Calculated properties

| Crystal | Space group | Theory | Density ρ [g/cm³] | ΔE vs. competing phases [meV per atom] | Cohesive energy per atom [eV atom⁻¹] |
|---|---|---|---|---|---|
| O10Si3SrY2 | #2 | r²SCAN | 4.11 | -5 | 6.72 |